At the r²SCAN level, Ba2Au4Ga3Sn (space group C222) shows an a-axis length of 6.700 Å, a unit-cell edge length b of 6.721 Å and a unit cell dimension c of 10.53 Å.